Simulation summary

r2SCAN run on tetragonal Sr3SnTe4 (space group I4/mmm) finished: unit-cell volume = 584.8 Å³, number of atoms in the cell = 16, volume per atom = 36.55 Å³
PET-OMAD-S (machine-learned potential) run on Sn6Si3Ge (space group Cm) finished: cell volume V = 565.7 Å³, number of atoms in the cell = 20
r²SCAN+SOC run on tetragonal LuCuBi2 (space group P4/nmm) finished: volume of the unit cell = 190.9 Å³, number of atoms in the cell = 8
PBEsol run on CaTiSiO5 (space group C2/c) finished: unit-cell volume (32 atoms) = 366.4 Å³
PBEsol run on Zr3NbCN3 (space group P4/mmm) finished: unit cell volume = 93.13 Å³, number of atoms in the cell = 8
PBEsol run on monoclinic RhCuAl4 (space group C2/m) finished: unit-cell volume = 168.0 Å³, number of atoms in the cell = 12
PBEsol run on orthorhombic SbTaO4 (space group Pnc2) finished: volume of the conventional unit cell (12 atoms) = 159.2 Å³, volume per atom = 13.27 Å³
r²SCAN+rVV10 run on rhombohedral Sb2TeI (space group R-3m) finished: conventional cell volume (hexagonal axes) = 862.1 Å³, number of atoms in the cell = 24
PW91 run on rhombohedral YAlO3 (yttrium orthoaluminate) (space group R-3c) finished: unit cell volume (hexagonal axes) = 312.4 Å³, number of atoms in the cell = 30
LDA run on trigonal SrB2O3F2 (space group P31m) finished: unit cell volume (Z = 1) = 74.47 Å³, volume per atom = 9.309 Å³
r2SCAN run on trigonal Mg2Cd2S3Se (space group P3m1) finished: unit cell volume (8 atoms) = 199.0 Å³
PBE run on InGa2Sn3 (space group I-4m2) finished: volume of the unit cell (12 atoms) = 306.1 Å³
r2SCAN run on SrCaSc2O5 (space group P4/mmm) finished: unit cell volume (Z = 1) = 127.9 Å³, volume per atom = 14.21 Å³
r2SCAN run on hcp Ru (space group P63/mmc) finished: unit cell volume (2 atoms) = 26.98 Å³
r²SCAN+rVV10 run on YInSe2 (space group R-3m) finished: cell volume (hexagonal axes, 12 atoms) = 336.4 Å³, volume per atom = 28.03 Å³
AM05 run on tetragonal AlCd2 (space group I4/mmm) finished: unit cell volume (6 atoms) = 121.8 Å³